Compound & Space group & Theory & Result & observed \\
\hline
trigonal InFeF$_6$ & No. 163 & r2SCAN+U shifted to the HSE06 gap & RI at 589 nm (polarization ⊥ c) 1.54; refractive index n$_c$ at 589 nm 1.56 & - \\
monoclinic C$_2$H$_{10}$GaN & No. 15 & r2SCAN+rVV10 shifted to the HSE06 gap & b-axis refractive index at 589 nm 1.62; real part of the refractive index at 589 nm with the electric field 33° off the a axis 1.64; refractive index at 589 nm at 22° to the c axis 1.65 & - \\
monoclinic ULiBrF$_4$ & No. 12 & r2SCAN+U shifted to the HSE06 gap & b-axis refractive index at 589 nm 1.58; refractive index at 589 nm normal to the ab plane 1.70; refractive index n$_a$ at 589 nm 1.75 & - \\
orthorhombic Cd$_2$Mg$_2$RbSb$_3$ & No. 47 & r2SCAN+rVV10 shifted to the HSE06 gap & refractive index n$_a$ at 589 nm 4.35; b-axis refractive index at 589 nm 3.80; refractive index n$_c$ at 589 nm 4.22 & - \\
monoclinic Cd$_2$Rb$_2$Po$_2$S & No. 12 & r2SCAN shifted to the HSE06 gap with spin–orbit coupling & real part of the refractive index at 589 nm with the electric field 48° off the a axis 2.77; refractive index at 589 nm at 16° to the c axis 2.80; b-axis refractive index at 589 nm 3.18 & - \\
orthorhombic HfO$_2$ & No. 18 & r2SCAN shifted to the HSE06 gap & refractive index n$_a$ at 589 nm 2.10; b-axis refractive index at 589 nm 2.19; refractive index n$_c$ at 589 nm 2.20 & HfO2 (phase not stated): refractive index = 1.95 (infrared) \\
trigonal BiSiTe$_3$ & No. 162 & r2SCAN shifted to the HSE06 gap with spin–orbit coupling & RI at 589 nm (polarization ⊥ c) 4.19; refractive index n$_c$ at 589 nm 4.70 & - \\